First-principles data

K2O3SbTl [R3, No. 146] by r²SCAN+rVV10 → net spin moment 0.00 μB per atom
Ba3Nb16O23 [Cmmm, No. 65] by DFT-r2SCAN → net spin moment 0.00 μB per atom
BaMg2Pt [Cmcm, No. 63] by DFT-PBE → net spin moment 0.00 μB per atom
CrFe2O6V [R3, No. 146] by r²SCAN+U → net spin moment 0.00 μB per atom